Calculated properties

Calculations on ReSeTe in F-43m with r2SCAN+rVV10 yield a conventional cell volume of 1071 Å³, a number of formula units Z of 16 and a volume per atom of 22.31 Å³.
With r2SCAN+rVV10, we obtain for TbTiTaN4 in Pnma a unit-cell volume of 341.6 Å³ and a number of formula units Z of 4.
With r2SCAN, we obtain for Fe3Ni4 in I4/mmm a unit cell volume (14 atoms) of 156.7 Å³.
With LDA, we obtain for CeCuOSe in P4/nmm a cell volume V of 128.8 Å³, a number of formula units Z of 2 and a volume per atom of 16.10 Å³.
Calculations on LaAgF4 in P4/mmm with PBEsol yield a volume of the unit cell (6 atoms) of 93.50 Å³.
With r2SCAN, we obtain for VCu2Au in P4/mmm a volume of the conventional unit cell of 56.56 Å³ and a number of formula units Z of 1.
With r2SCAN, we obtain for SrIrIn in Pnma a volume of the conventional unit cell (Z = 4) of 285.6 Å³ and a volume per atom of 23.80 Å³.
Calculations on CdVN2 in R-3m with MACE-MPA-0 (machine-learned potential) yield a unit cell volume (hexagonal axes) of 132.0 Å³, a number of atoms in the cell of 12 and a volume per atom of 11.00 Å³.
With r2SCAN+SOC, we obtain for CdTiN2 in R-3m a volume of the conventional unit cell (hexagonal axes, Z = 3) of 135.9 Å³.
With PBEsol, we obtain for Li2Ti3NbO8 in P4332 a cell volume (56 atoms) of 599.3 Å³.
Calculations on KBCl4 in I41/a with r2SCAN+rVV10 yield a conventional cell volume (24 atoms) of 590.9 Å³ and a volume per atom of 24.62 Å³.
With B3LYP, we obtain for Cu6Sn5 in C2/c a unit-cell volume (Z = 4) of 843.5 Å³.
With PBEsol, we obtain for V2O5 in I4/mmm a conventional cell volume (14 atoms) of 214.2 Å³.
With PBEsol, we obtain for HfMoWN3 in Imm2 a volume of the unit cell of 131.7 Å³ and a number of atoms in the cell of 12.
With EAM (force field), we obtain for hexagonal close-packed Ta (remark: doubtful: it relaxed to a cell whose proportions differ from the given one's by over 8%) a unit cell volume (2 atoms) of 35.48 Å³.
With CHGNet 0.3.0 (machine-learned potential), we obtain for thortveitite-type Cd2As2O7 a volume of the conventional unit cell of 318.4 Å³ and a number of formula units Z of 2.